Calculations on Cd4OS3 (Pmn21) with r2SCAN meta-GGA yield a conventional cell volume of 366.2 Å³ and a number of formula units Z of 2.
With DFT (PBE), we obtain for Rb₂PtP₂ (Cmcm) a conventional cell volume of 600.0 Å³, a number of formula units Z of 4 and a volume per atom of 30.00 Å³.
Calculations on Co5Al (Amm2) with EAM (force field) yield a conventional cell volume (12 atoms) of 142.1 Å³.
Calculations on MgZrPd₂ (I4/mmm) with r2SCAN meta-GGA yield a conventional cell volume of 138.5 Å³ and a number of atoms in the cell of 8.
Calculations on SrCaSc₄O₈ (F4̄3m) with r2SCAN meta-GGA yield a conventional cell volume of 769.7 Å³ and a number of formula units Z of 4.
With DFT (PBEsol), we obtain for BaCa3O4 (C2/m) a conventional cell volume of 248.7 Å³ and a number of formula units Z of 2.
Calculations on TiAg₅ (P4/mmm) with vdW-DF2 yield a conventional cell volume (Z = 1) of 117.3 Å³.
With PBE+D3(BJ), we obtain for BiSbI₆ (P312) a conventional cell volume of 331.4 Å³ and a number of formula units Z of 1.
With DFT (PBE), we obtain for BaAuF (P4/nmm) a conventional cell volume (6 atoms) of 151.3 Å³.
Calculations on HfTeCl₂ (Immm) with DFT (PBE) yield a conventional cell volume (Z = 2) of 266.4 Å³.
With PET-MAD-S 1.6 (machine-learned potential), we obtain for CsRb2Ir3S6 (Cm) a conventional cell volume (Z = 2) of 521.0 Å³.
With r2SCAN meta-GGA, we obtain for MnFeSi (P6̄2m) a conventional cell volume of 108.7 Å³ and a number of formula units Z of 3.
Calculations on La₆Al₂O (Fm3̄m) with HSE03 yield a conventional cell volume (Z = 4) of 1051 Å³.
With r2SCAN meta-GGA, we obtain for W₂Ru₄GaSb (P4/mmm) a conventional cell volume of 119.4 Å³, a number of formula units Z of 1 and a volume per atom of 14.92 Å³.
Calculations on Mn2Co2Ni2SnGe (Pmmm) with r2SCAN meta-GGA yield a conventional cell volume of 101.7 Å³, a number of formula units Z of 1 and a volume per atom of 12.71 Å³.
Calculations on CsMgCuSe₂ (Cmme) with PET-OMat-S (machine-learned potential) yield a conventional cell volume (Z = 4) of 594.3 Å³.
Calculations on chalcopyrite copper aluminum diselenide with HSE06 hybrid DFT yield a conventional cell volume (16 atoms) of 351.0 Å³ and a volume per atom of 21.93 Å³.
Calculations on Ir₅Pt (Cmmm) with HSE06 hybrid DFT yield a conventional cell volume (12 atoms) of 170.0 Å³.
Calculations on tantalum diphosphide (C2/m) with DFT (PBE) yield a conventional cell volume (Z = 4) of 193.0 Å³.
With r2SCAN meta-GGA, we obtain for BaY₂WTe₆ (P1̄) a conventional cell volume (Z = 4) of 1408 Å³.
With PET-OMat-S (machine-learned potential), we obtain for zinc-blende gallium phosphide a conventional cell volume (Z = 4) of 166.9 Å³.
Calculations on NaSb (Fm-3m) with PBE+D3(BJ) yield a conventional cell volume of 232.4 Å³ and a number of formula units Z of 4.
Calculations on tetracyanoethylene (P2₁/c) with PET-OMat-S+D3(BJ) (machine-learned potential) yield a conventional cell volume of 313.6 Å³ and a number of atoms in the cell of 20.
With r2SCAN+D3(BJ), we obtain for Zr₂TaNbSe₄Te₄ (C2/m) a conventional cell volume of 626.6 Å³ and a number of formula units Z of 2.
Calculations on MgBeO₂ (Pna2₁) with r2SCAN meta-GGA yield a conventional cell volume (Z = 4) of 144.5 Å³.
With PET-OMat-S (machine-learned potential), we obtain for Sc2InGaN4 (Pmm2) a conventional cell volume of 92.20 Å³ and a number of formula units Z of 1.
With SevenNet-0 (machine-learned potential), we obtain for Bi₂InGaO₆ (P6̄m2) a conventional cell volume of 148.1 Å³, a number of atoms in the cell of 10 and a volume per atom of 14.81 Å³.
With r2SCAN+rVV10, we obtain for Na₃BiO₄ (P2/c) a conventional cell volume (16 atoms) of 203.2 Å³ and a volume per atom of 12.70 Å³.
With r2SCAN meta-GGA, we obtain for InAl₅As₄P₂ (P3m1) a conventional cell volume (12 atoms) of 274.9 Å³.
Calculations on TiRu₂CN₂ (P3̄m1) with r2SCAN meta-GGA yield a conventional cell volume (6 atoms) of 59.44 Å³.
Calculations on cubic antiperovskite Na₃OCl with DFT (PBE) yield a conventional cell volume (5 atoms) of 95.02 Å³.
With MACE-MPA-0 (machine-learned potential), we obtain for Sr2HfRuO6 (P4/mmm) (remark: not the ground state) a conventional cell volume of 134.7 Å³ and a number of atoms in the cell of 10.